Task: estimate the PET-OMat-S (machine-learned potential) result for In2CuLiTeSe3 in Cm.
Answer: conventional cell volume 440.2 Å³, number of formula units Z 2 and volume per atom 27.51 Å³

Task: estimate the hybrid DFT (HSE06) result for InN in P-6m2.
Answer: unit-cell volume (2 atoms) 25.81 Å³

Q: What does DFT (r2SCAN) give for BaHF (barium hydride fluoride) in Pnma?
A: The cell volume is 225.0 Å³ and the number of formula units Z is 4.

Q: What does DFT (r2SCAN) give for ordered Hg0.75Zn0.25Se0.5Te0.5 in Pmm2?
A: The volume of the conventional unit cell (8 atoms) is 244.7 Å³ and the volume per atom is 30.58 Å³.

Q: What does PET-OMat-S (machine-learned potential) give for Ti3HfO8 in Immm?
A: The cell volume V is 268.7 Å³ and the number of formula units Z is 2.

Q: What does r²SCAN+D3(BJ) give for PtZrHf2Se7Te in Pm?
A: The volume of the unit cell (12 atoms) is 298.3 Å³.

Task: estimate the DFT-PBEsol result for MgLi2I4 in Cmmm.
Answer: unit cell volume 411.7 Å³ and number of atoms in the cell 14

Task: estimate the DFT (r2SCAN) result for B1 iron(II) oxide.
Answer: cell volume V 78.20 Å³ and number of atoms in the cell 8

Task: estimate the r²SCAN+SOC result for PtTi3Hf2 in R-3m.
Answer: volume of the unit cell (hexagonal axes) 327.4 Å³ and number of atoms in the cell 18

Q: What does PET-OMat-S (machine-learned potential) give for Ni2Fe3Mn2 in C2/m (remark: not the ground state)?
A: The volume of the conventional unit cell is 156.4 Å³ and the number of formula units Z is 2.

Q: What does r²SCAN+rVV10 give for Ga3CuP2Se2 in P-4m2?
A: The volume of the conventional unit cell is 166.2 Å³ and the number of atoms in the cell is 8.

Task: estimate the r²SCAN+rVV10 result for ordered Na2ZnSn0.5Ge0.5S4 in P1.
Answer: unit cell volume (16 atoms) 359.4 Å³

Task: estimate the r²SCAN+D3(BJ) result for USOCl2 in R3m.
Answer: cell volume (hexagonal axes, 15 atoms) 362.7 Å³ and volume per atom 24.18 Å³

Q: What does DFT-PBE give for Cu2PdAuCe4 in Pmmm?
A: The conventional cell volume (Z = 1) is 172.5 Å³.

Q: What does SevenNet-0 (machine-learned potential) give for NbMnCoAl in F-43m?
A: The cell volume (Z = 4) is 214.2 Å³.

Q: What does hybrid DFT (HSE06) give for Cd3BeTeS3 in R3m (remark: doubtful: two programs disagree under PBEsol)?
A: The unit cell volume (hexagonal axes, 24 atoms) is 584.1 Å³ and the volume per atom is 24.34 Å³.